Computed values

Task: estimate the HSE06 result for TlGaTe2 (I4/mcm).
Answer: theoretical E_g^dir 1.01 eV